Formula & Space group & Case & Functional & Remark & Result \\
\hline
KBaHgSb & P-43m & - & N12-SX & doubtful: it includes the strain energy of another functional's geometry & ΔE vs. F$\bar{4}$3m order 3.736 meV atom⁻¹ \\
Cl$_{2}$Cs$_{2}$I$_{4}$Ti & C2/m, No. 12 & - & r²SCAN+rVV10 & - & volume per atom 37.4 Å³/atom \\
Ba$_{2}$O$_{12}$Os$_{3}$Rb & R$\bar{3}$m, No. 166 & 189Os Mössbauer effect & DFT-r2SCAN & - & Os isomer shift relative to a ¹⁸⁹Ir source -1.15 mm/s \\
BaRuN3 & Pmc21 & - & PET-OMat-S (machine-learned potential) & - & volume per atom 19.6 Å³/atom \\
Ti-doped Al at 600 K & - & - & DFT-r2SCAN & - & volume increase per atom of solute in solid solution 0.867 Å³ \\
SrCeAs2 & P63/mmc & - & r²SCAN+rVV10 & - & m$_{e}$* (∥ ab) 41 m₀; effective mass of electrons along the crystallographic c axis 16 m₀ \\
AgMg$_{2}$Pd$_{3}$ & Cmmm, No. 65 & - & DFT-r2SCAN & - & imaginary dielectric function ε$_{2}$ (interband only) at 3 eV 8.3; imaginary dielectric function ε$_{2}$ (interband only) at 5 eV 4.3 \\
Rb2TeI6 & Fm-3m & - & revTPSS & - & lattice parameter a 11.786 Å \\
AgAl$_{2}$As$_{2}$InS$_{2}$(001) slab & P$\bar{4}$m2, No. 115 & - & r²SCAN+rVV10 & may be polar & surface formation energy 1.18 J/m^2 \\
H$_{6}$Li$_{4}$Ru & R$\bar{3}$c, No. 167 & - & DFT-r2SCAN & - & square root of the c-axis mean-square displacement (MSD) of Li at 298 K 0.157 Å; rms displacement of Li perpendicular to c at 298 K 0.151 Å; square root of the c-axis mean-square displacement (MSD) of Ru at 298 K 0.094 Å; rms displacement of Ru perpendicular to c at 298 K 0.084 Å; square root of the c-axis mean-square displacement (MSD) of H at 298 K 0.171 Å; rms displacement of H perpendicular to c at 298 K 0.171 Å \\
MgMoTeO$_{6}$ (magnesium telluromolybdate) & P2$_{1}$2$_{1}$2, No. 18 & molybdenum-on-tellurium antisite (Mo$_{\mathrm{Te}}$) & r²SCAN+rVV10 with HSE06 band edges & further charges may be stable & number of unpaired spins in charge state +2 0.00; number of unpaired spins in charge state +1 1; number of unpaired spins in charge state 0 2; number of unpaired spins in charge state -1 3 \\
C$_{12}$H$_{10}$Br$_{2}$CdN$_{4}$S$_{2}$ & C2/c, No. 15 & - & r²SCAN+rVV10 & - & bandgap pressure coefficient α$_{P}$ 44.6 meV/GPa; calculated hydrostatic deformation potential of the gap (dE_g/dlnV) -0.85 eV; calculated volume deformation potential of the minimum direct band gap -1.02 eV; bulk modulus of elasticity 19.0 GPa \\